Computed values

AlZrB4 (#191) | DFT-r2SCAN | N_4d(EF) of Zr in states/(eV·Zr atom): 0.56 | N_3p(EF) of Al in states/(eV·Al atom): 0.033 | N_2p(EF) of B in states/(eV·B atom): 0.089
Fe5Nb3B2 (#127) | DFT-r2SCAN | N_4d(EF) of Nb in states/(eV·Nb atom): 0.24 | N_3d(EF) of Fe in states/(eV·Fe atom): 0.40 | N_2p(EF) of B in states/(eV·B atom): 0.097
Hf8C2N3 (#12) | DFT-r2SCAN | N_5d(EF) of Hf in states/(eV·Hf atom): 0.48 | N_2p(EF) of C in states/(eV·C atom): 0.13 | N_2p(EF) of N in states/(eV·N atom): 0.086
MgRhZn6 (P6/mmm) | DFT-r2SCAN | N_4d(EF) of Rh in states/(eV·Rh atom): 0.70 | N_3d(EF) of Zn in states/(eV·Zn atom): 0.007